Computed values

We ran r²SCAN on MoCa3N4 in Pmn21 and found that its molar heat capacity at constant volume at 50 K is 20.0 J/(mol K), its molar heat capacity at constant volume at 100 K is 62.4 J/(mol K), its molar heat capacity at constant volume at 200 K is 121.6 J/(mol K), its molar heat capacity at constant volume at 298 K is 152.0 J/(mol K), its molar heat capacity at constant volume at 600 K is 184.0 J/(mol K) and its molar heat capacity at constant volume at 1000 K is 193.6 J/(mol K). We ran r²SCAN on Ga3Zr4Hf2C3 in C2/c and found that its energy above hull (E_hull) is 55 meV atom⁻¹, its E_coh per atom is 6.41 eV per atom, its total DOS at the Fermi energy is 0.30 per eV per atom, its bare electronic specific heat coefficient γ is 8.4 mJ/(mol K²), its mass density is 8.00 g/cm^3 and its E_form (SOC) is -0.838 eV per atom. We ran r²SCAN on Ti4ZnGe7 in I-4m2 and found that its energy above hull (E_hull) is 31 meV atom⁻¹, its E_coh per atom is 4.36 eV per atom, its total DOS at the Fermi energy is 0.37 per eV per atom, its bare electronic specific heat coefficient γ is 10.3 mJ/(mol K²) and its mass density is 6.67 g/cm^3. When Rh2Hf in Pnma is calculated with r²SCAN, the energy above hull (E_hull) is 19 meV atom⁻¹, the E_coh per atom is 6.62 eV per atom, the total DOS at the Fermi energy is 0.55 per eV per atom, the bare electronic specific heat coefficient γ is 3.93 mJ/(mol K²), the mass density is 13.45 g/cm^3 and the E_form (SOC) is -0.874 eV per atom.